First-principles data

hybrid DFT (HSE06) run on BaAgCuSb2, thin film exposing the (100) face, ca. 7 Å thick, in the ordered crystal's own setting, outermost Cu sites occupied by Au finished: calculated VBM–CBM gap = 0.00 eV
hybrid DFT (HSE06) run on Ca2In2S5 (P-3m1) finished: calculated VBM–CBM gap = 1.67 eV
DFT (r2SCAN) run on Ra2LaNbO6 (C2/m) finished: calculated VBM–CBM gap = 3.51 eV
hybrid DFT (HSE06) run on Rb2K2SnBi2 (R-3m) finished: calculated VBM–CBM gap = 0.00 eV